{"formula": "Sr2Al6O11", "sg": "Pnnm", "xc": "r²SCAN", "electron Frohlich coupling": 2.79, "electron polaron binding [meV]": 165, "electron polaron mass [m_e]": 0.78, "mean longitudinal polar phonon [meV]": 57}
{"formula": "Rb2BaCr2O8", "sg": "R-3m", "case": "neutral vacant rubidium site (VRb), μ_Rb at the Rb-rich limit", "xc": "r²SCAN", "unrelaxed formation energy [eV]": 6.09, "change of net moment [μB]": 1}
{"formula": "amorphous InGaZnO4", "case": "interstitial Ru", "xc": "HSE", "remark": "this method failed its lab check; a learned potential made the glass", "standard deviation over sites of the transition level above valence band (+3/+2) [eV]": 0.28}
{"formula": "Ba4MgAl", "sg": "P4/mmm", "case": "on the lattice of Ba4MgIn", "xc": "r²SCAN", "lowest optical phonon at the zone centre (negative if imaginary) [cm⁻¹]": 24.05}
{"formula": "Bi2(CO3)3", "sg": "I2_13", "case": "negative charge carriers (e⁻)", "xc": "HSE06 + SOC", "Seebeck coefficient at 600 K (doping 1e+18 per cm³) [μV/K]": -710, "Seebeck coefficient at 600 K (doping 1e+19 per cm³) [μV/K]": -511, "Seebeck coefficient at 600 K (doping 1e+20 per cm³) [μV/K]": -314, "Seebeck coefficient at 600 K (doping 1e+21 per cm³) [μV/K]": -126}
{"formula": "SrLaMg2Rh", "sg": "P4/mmm", "xc": "r²SCAN", "reflectance (450 nm) [%]": 41, "reflectance (550 nm) [%]": 47, "reflectance (633 nm) [%]": 43, "reflectance (650 nm) [%]": 43}
{"formula": "Cs6AuH3Br2", "sg": "C2/m", "xc": "r²SCAN+rVV10", "mean Bader basin volume (Cs) [Å³]": 41.5, "mean Bader basin volume (Au) [Å³]": 49.2, "mean Bader basin volume (H) [Å³]": 21.8, "mean Bader basin volume (Br) [Å³]": 46.6}
{"formula": "Ba2Ti2O5", "sg": "P4/mmm", "xc": "r²SCAN+U", "density [g/cm³]": 5.75}
{"formula": "Cs2PbF2Cl2", "sg": "I4/mmm", "case": "(100) face, 12.2 Å slab", "xc": "r²SCAN+SOC", "surface ionization energy [eV]": 5.19}
{"formula": "NaBaTbBr6", "sg": "P-31c", "xc": "r²SCAN+rVV10", "nearest neighbours (Tb–Br) [Å]": 2.80, "nearest neighbours (Na–Br) [Å]": 2.91, "nearest neighbours (Ba–Br) [Å]": 3.21}
{"formula": "cubic FeNi3(100)/cubic KNiF3(100)", "xc": "r²SCAN+rVV10 with HSE06 band edges", "remark": "this method failed a lab check: a barrier's change between two metals on one substrate", "electron barrier [eV]": 2.30, "hole barrier [eV]": 3.94}
{"formula": "RbLuCoO3", "sg": "Cmcm", "xc": "r²SCAN+U", "mean electron mass [m_e]": 3.50}
{"formula": "Cs2CeI6", "sg": "Fm-3m", "xc": "PET-OMat-S (machine-learned potential)", "shear modulus (Hill average) [GPa]": 3.65, "Young's modulus (Hill average) [GPa]": 9.22, "elastic constant C11 [GPa]": 9.97, "elastic constant C12 [GPa]": 4.70, "elastic constant C44 [GPa]": 4.55, "Poisson's ratio (Hill average)": 0.262}
{"formula": "monoclinic In2Ge2O7(010) on a cubic Xe(111) substrate", "xc": "r²SCAN+rVV10 with HSE06 band edges", "valence offset (film less substrate) [eV]": 0.220, "conduction offset (film less substrate) [eV]": -2.87}
{"formula": "Ti2Co3Pt3", "sg": "Pmmm", "xc": "r²SCAN", "magnetisation [T]": 0.29, "spin polarisation at Fermi level [%]": -81}
{"formula": "orthorhombic ZrSi(010)/hexagonal BaAgP(0001)", "xc": "r²SCAN+rVV10", "shortest distance across [Å]": 3.46, "interface dipole [eV]": 2.74}
{"formula": "orthorhombic SrGd2O4(100)/zircon-type HfSiO4(100)", "xc": "r²SCAN+rVV10", "work of separation [J/m²]": 1.14, "shortest distance across [Å]": 2.10, "interface dipole [eV]": -3.02}
{"formula": "Li2FeWO6", "sg": "P1", "xc": "r²SCAN+U", "energy above hull [meV/atom]": 110, "density [g/cm³]": 5.94}
{"formula": "Na4Cd3PuO8", "sg": "R-3m", "xc": "r²SCAN", "mean electron mass [m_e]": 8.30}
{"formula": "Bi2IrSe4Cl", "sg": "C2/m", "case": "193Ir nuclear gamma resonance (NGR) spectrum", "xc": "r²SCAN+rVV10", "isomer shift against Ir metal (Ir) [mm/s]": -1.17}
{"formula": "Y2Pd4InSi3", "sg": "P-4m2", "xc": "r²SCAN", "unscreened plasma energy of free electrons [eV]": 5.11, "least unscreened plasma energy over polarisations [eV]": 4.77, "lowest plasmon [eV]": 14.79, "plasmonic quality −ε1/ε2 at 633 nm": 0.41, "sunlight absorbed by an opaque piece [%]": 39, "daylight through a 10 nm film [%]": 39}
{"formula": "LaV2Fe9", "sg": "R-3m", "xc": "r²SCAN + SOC", "orbital moments (spins along c, La) [μB]": -0.008, "orbital moments (spins along c, V) [μB]": -0.053, "orbital moments (spins along a, V) [μB]": -0.053}
{"formula": "Ga2SbAs", "sg": "Pmn2_1", "case": "(110) face", "xc": "r²SCAN+rVV10", "surface energy [J/m2]": 0.86}
{"formula": "U2W3Si4", "sg": "P2_1/c", "xc": "r²SCAN", "net moment [μB/atom]": 0.49}